[PET-OMAD-S (machine-learned potential)] GeTe3 (space group P4/mmm, No. 123): cell volume V = 115.0 Å³, number of formula units Z = 1
[HSE] Ba2OTe (space group P3121): cell volume V = 441.2 Å³, number of atoms in the cell = 12
[WC] sulvanite Cu3VS4 (space group P-43m, No. 215): cell volume V = 151.7 Å³, number of atoms in the cell = 8, volume per atom = 18.96 Å³
[GGA-PBEsol] KBaP (space group F-43m, No. 216): cell volume V (12 atoms) = 429.9 Å³, volume per atom = 35.83 Å³